First-principles data

Formula & Symmetry & Case & Functional & Thermopower at 900 K for a doping level of 1e+18 cm⁻³ [uV/K] & Thermopower at 900 K for a doping level of 1e+19 cm⁻³ [uV/K] & Thermopower at 900 K for a doping level of 1e+20 cm⁻³ [uV/K] \\
\hline
Ba5BiSbO2 & P4/mmm & electrons & HSE06 + SOC & -225 & -285 & -128 \\